Simulation summary

At the r2SCAN+rVV10 level, AsBiCu$_{2}$Rb$_{4}$ (Amm2, #38) shows a volume of the unit cell of 536.6 Å³ and a number of atoms in the cell of 16.

According to r2SCAN meta-GGA, Ba$_{4}$CaTe$_{5}$ (I4/mmm, #139) has a volume of the unit cell of 839.7 Å³, a number of formula units Z of 2 and a volume per atom of 41.98 Å³.